Calculated properties

Compound & Symmetry & Functional & Principal component of the electric field gradient at the niobium site [×10²¹ V/m²] & Asymmetry parameter of the electric field gradient at Nb & Magnitude of the Nb quadrupole coupling constant [MHz] & Highest NQR transition frequency for Nb [MHz] & Principal component of the electric field gradient at the nickel site [×10²¹ V/m²] & Asymmetry parameter of the electric field gradient at Ni \\
\hline
Nb$_{2}$Ni$_{3}$Ge & #194 & r²SCAN & -1.14 & 0.00 & 8.81 & 1.47 & -0.53 & 0.82 \\